Simulation summary

cesium indium tin sulfide (CsInSn$_{2}$S$_{6}$) in P$\bar{3}$1m, no. 162 by DFT (PBE) => conventional cell volume 317.5 Å³, number of atoms in the cell 10